At the r2SCAN+rVV10 level, Mg$_{13}$Sb$_9$ (#166) shows a volume of the conventional unit cell (hexagonal axes, 132 atoms) of 4335 Å³ and a volume per atom of 32.84 Å³. According to r2SCAN meta-GGA, ZrNi2 (Fd-3m) has a unit cell volume (24 atoms) of 330.5 Å³ and a volume per atom of 13.77 Å³. At the PET-OMat-S+D3(BJ) (machine-learned potential) level, zinc-blende GaN (F-43m) shows a unit cell volume (Z = 4) of 92.09 Å³. According to MACE-MPA-0 (machine-learned potential), Ni$_2$CuAl (#139) has a volume of the unit cell of 93.43 Å³ and a number of formula units Z of 2. At the r2SCAN meta-GGA level, LiAgRhF$_5$ (#15) shows a conventional cell volume of 415.0 Å³ and a number of atoms in the cell of 32. At the PET-OMat-S (machine-learned potential) level, IrPd$_2$Al$_4$ (#65) shows a cell volume (14 atoms) of 218.2 Å³ and a volume per atom of 15.59 Å³. At the r2SCAN meta-GGA level, Nb2CuSi2 (P4/mbm) shows a cell volume of 147.3 Å³ and a number of formula units Z of 2. At the rVV10 level, In$_2$S$_2$Se (#166) shows a conventional cell volume (hexagonal axes, 15 atoms) of 362.3 Å³. At the r2SCAN meta-GGA level, Ge2Si7C (Cm) shows a unit-cell volume (Z = 2) of 375.2 Å³. At the MACE-MPA-0 (machine-learned potential) level, MgIrGe (#129) shows a unit cell volume (6 atoms) of 103.4 Å³. According to DFT (PBEsol), KAsS$_3$ (#71) has a unit cell volume of 528.4 Å³, a number of formula units Z of 4 and a volume per atom of 26.42 Å³. According to rev-vdW-DF2, PbZnSe$_2$ (#8) has a volume of the unit cell (8 atoms) of 222.8 Å³. At the r2SCAN meta-GGA level, MoRhSi2 (P21) shows a cell volume V of 109.8 Å³ and a number of atoms in the cell of 8. According to DFT (PBE), Zn2SSe (P3m1) has a unit cell volume of 87.15 Å³ and a number of formula units Z of 1. According to MS0, V$_3$AlC$_2$ (#194) has a conventional cell volume of 130.8 Å³ and a number of atoms in the cell of 12. According to HSE06 hybrid DFT, MoGaSb (#107) has a unit cell volume (Z = 2) of 101.8 Å³ and a volume per atom of 16.97 Å³. According to r2SCAN+U, K2MnCl6 (Fm-3m) has a volume of the conventional unit cell (36 atoms) of 915.5 Å³. At the HSE06 hybrid DFT level, SrRh$_2$Se$_6$ (#162) shows a cell volume (Z = 1) of 208.8 Å³. According to r2SCAN meta-GGA, Na$_7$EuBe$_8$SiO$_4$(AsO$_4$)$_7$ (#82) has a unit cell volume of 1364 Å³ and a number of atoms in the cell of 112. According to HSE06 hybrid DFT, IrCu$_3$ (#194) has a unit cell volume of 100.0 Å³ and a number of atoms in the cell of 8. According to PBE0-1/3+SOC, Cs$_3$H$_2$F (#71) has a cell volume V of 365.7 Å³ and a number of formula units Z of 2. At the DFT-LDA level, dhcp Cu shows a cell volume of 43.29 Å³ and a number of atoms in the cell of 4. At the DFT (PBEsol) level, ZnIn2Se4 (Aem2) shows a cell volume V (Z = 4) of 737.5 Å³. According to PBE+D3(BJ), SiO$_2$ (#82) has a unit cell volume (Z = 8) of 358.8 Å³. According to r2SCAN meta-GGA, Ag$_2$PtF$_6$ (#148) has a unit cell volume (hexagonal axes) of 383.1 Å³ and a number of atoms in the cell of 27. According to LAK, TiRh (R-3m) has a volume of the conventional unit cell (hexagonal axes, Z = 3) of 95.21 Å³ and a volume per atom of 15.87 Å³. At the r2SCAN+rVV10 level, Y2Te3 (P21/m) shows a unit-cell volume of 350.9 Å³ and a number of atoms in the cell of 10. According to r2SCAN meta-GGA, Sr$_2$MgSbO$_5$F (#7) has a unit cell volume of 257.4 Å³ and a number of atoms in the cell of 20. According to r2SCAN+rVV10, FeNiCl$_6$ (#162) has a conventional cell volume (8 atoms) of 177.9 Å³ and a volume per atom of 22.24 Å³. At the r2SCAN meta-GGA level, ZnBe$_2$MoN$_4$ (#31) shows a cell volume V of 158.1 Å³, a number of atoms in the cell of 16 and a volume per atom of 9.880 Å³. At the DFT (PBE) level, Mn6SnP4 (P-6m2) shows a volume of the unit cell (Z = 1) of 137.2 Å³ and a volume per atom of 12.47 Å³. According to PET-OMat-S (machine-learned potential), RuCuAl$_{12}$ (#38) has a volume of the unit cell of 447.6 Å³ and a number of atoms in the cell of 28.